First-principles data

According to HSE06 + spin-orbit coupling, CdSeTeZn (space group I212121, #24) has a undoped Seebeck coefficient (900 K) of -527 μV/K.
At the r2SCAN + spin-orbit coupling level, FePtSb2Ti2 (space group I-42d, #122) (remark: The undoped crystal's own electrons and holes change the coefficient by 10 μV/K or more up to 10¹⁹ per cm³ at 900 K, and the second set's often at heavier doping and lower temperature too. Those values hang on the gap, and on giving electrons and holes the same relaxation time. HSE06 gives these bands a gap of 1.55 eV) shows a undoped Seebeck coefficient (600 K) of -210 μV/K and a undoped Seebeck coefficient (900 K) of -20 μV/K.